Computed values

tetragonal Ta2Ir5Pd (P4/mmm, No. 123); DFT-r2SCAN; theoretical energy gap: 0.0 eV
rhombohedral Ge3Si6C5 (R3m, No. 160), pressurized to 2 GPa; DFT (LDA); theoretical energy gap: 0.0 eV
HP-Bi2O3; evGW@r2SCAN; theoretical energy gap: 2.6 eV; vs measured: Bi2O3 (α, monoclinic, P21/c): band gap = 2.8 eV
monoclinic ZrTeS4 (P2/m, No. 10), under +5.4% shear between [100] and [010]; HSE06+D3; theoretical energy gap: 1.5 eV